LiSc2TaO6 (R3) by HSE06 → unit-cell volume (hexagonal axes, Z = 3) 347.2 Å³
MgPd3 (Pmmn) by PET-OMat-S (machine-learned potential) → cell volume V 125.6 Å³, number of formula units Z 2
CoCN2 (P63/mmc) by HSE06 → cell volume (8 atoms) 70.72 Å³
HfTi5N6 (P-6m2) by optB86b-vdW → volume of the conventional unit cell 118.0 Å³, number of formula units Z 1